Simulation summary

formula, space group, method, E_f [eV/atom]
Ca₂PtAuN, "P4/mmm, No. 123", r²SCAN, -0.83